GFN1-xTB (tight binding) predicts that Ga6PAs5 in No. 146 has a cell volume per atom of 23.7 Å³/atom.
r2SCAN predicts that Cu2CdSnTe4 in No. 1 has a cell volume per atom of 30.4 Å³/atom.
r2SCAN gives AgScF4 in Cmmm a cell volume per atom of 15.5 Å³/atom.
r2SCAN gives LiTa4Os5 in C2/m a cell volume per atom of 15.3 Å³/atom.
r2SCAN+U+rVV10 predicts that CsRb2MnBr5 in I4/mcm has a cell volume per atom of 35.5 Å³/atom.
EAM (force field) predicts that Ta5Mo in No. 65 (at 12 GPa) has a cell volume per atom of 16.6 Å³/atom.
PBEsol gives Ru6CoSi7 in P4/mmm a cell volume per atom of 12.1 Å³/atom.
r2SCAN+rVV10 gives Y2PIBr in No. 156 a cell volume per atom of 28.8 Å³/atom.